SrGeCl [R3̄m]; hybrid DFT (HSE06); unit cell volume (hexagonal axes, Z = 6): 535.9 Å³; volume per atom: 29.77 Å³
KTcH₂Br₈ [P1̄]; r2SCAN+rVV10; unit cell volume: 357.0 Å³; number of formula units Z: 1
In4BP5 [Cm]; GFN1-xTB (tight binding); unit cell volume: 463.7 Å³; number of atoms in the cell: 20
TaWCoRu₅ [Immm]; DFT (PBEsol); unit cell volume (Z = 2): 219.2 Å³
Ba7Al10 [R-3m]; DFT (r2SCAN); unit cell volume (hexagonal axes): 1570 Å³; number of atoms in the cell: 51; volume per atom: 30.78 Å³
Lu₇Pd₂Te₂ [Imm2]; DFT (PBE); unit cell volume: 568.3 Å³; number of atoms in the cell: 22
In₅GaAs₆ [Cm]; DFT (PBE); unit cell volume: 686.4 Å³; number of atoms in the cell: 24
Ca2Ni3IrSi4 [P-4m2]; DFT (r2SCAN); unit cell volume: 152.3 Å³; number of atoms in the cell: 10